Simulation summary

* TbHSe (space group P-6m2, No. 187): r2SCAN heat of formation -1.69 eV atom⁻¹
* Y3SbO6 (space group R-3, No. 148): HSE06 calculated bandgap energy 3.09 eV
* double perovskite Ca2FeOsO6, T/K = 300: r2SCAN+U frequency at which the normalised accumulated lattice thermal conductivity reaches 50% 77 cm-1, frequency at which the normalised accumulated lattice thermal conductivity reaches 90% 191 cm-1
* Bi3InMo2O12 (space group C2/c, No. 15), bismuth-on-indium antisite: r2SCAN with HSE06 band edges (remark: further charges may be stable) zero-phonon line for electron capture in charge state +2 2.52 eV, relaxation energy for electron capture in charge state +2 0.98 eV, average phonon energy for electron capture in charge state +2 67 meV, lower bound on the Huang–Rhys factor S for electron capture in charge state +2 14.6, classical electron capture barrier for charge state +2 0.61 eV, Eem (radiative e⁻ capture, initial charge +2) 1.55 eV